{"compound": "Sc5GaN6", "space_group": "P-6m2", "method": "DFT (PBEsol)", "cell volume V (Z = 1) [Å³]": 153.5}
{"compound": "CaZrO₃", "space_group": "R3̄", "method": "MS-PBEl", "cell volume V (hexagonal axes, 30 atoms) [Å³]": 421.7}
{"compound": "Cs₂PbCl₆", "space_group": "P3̄m1", "method": "r2SCAN meta-GGA", "cell volume V (Z = 1) [Å³]": 291.3}
{"compound": "SnGe₂Si", "space_group": "P3̄", "method": "r2SCAN meta-GGA", "cell volume V [Å³]": 1994, "number of formula units Z": 20}
{"compound": "chalcopyrite CdSiSb₂", "method": "HSE06+D3", "cell volume V (16 atoms) [Å³]": 460.6, "volume per atom [Å³]": 28.79}
{"compound": "InGa₂As₃", "space_group": "P3m1", "method": "GFN1-xTB (tight binding)", "cell volume V [Å³]": 147.3, "number of atoms in the cell": 6}
{"compound": "SnAs", "space_group": "I4mm", "method": "DFT-LDA", "cell volume V (4 atoms) [Å³]": 94.49}
{"compound": "Gd8Al7SbO24", "space_group": "P-1", "method": "r2SCAN meta-GGA", "cell volume V [Å³]": 440.4, "number of atoms in the cell": 40}
{"compound": "Zn3N2", "space_group": "P-3m1", "method": "r2SCAN meta-GGA", "cell volume V (Z = 1) [Å³]": 54.46}
{"compound": "ZrH3", "space_group": "Pm-3n", "method": "r2SCAN meta-GGA", "cell volume V [Å³]": 57.12, "number of formula units Z": 2, "volume per atom [Å³]": 7.140}
{"compound": "Y6AgGe2", "space_group": "P-62m", "method": "r2SCAN meta-GGA", "cell volume V (9 atoms) [Å³]": 238.3}
{"compound": "LaBi(BO₃)₂", "space_group": "P2₁", "method": "DFT (PBE)", "cell volume V (20 atoms) [Å³]": 260.2}